Computed values

r²SCAN+rVV10, for its lowest face run on PtBa (P63/mmc, #194) finished: E_surf = 0.74 J/m^2, work function Φ = 1.98 eV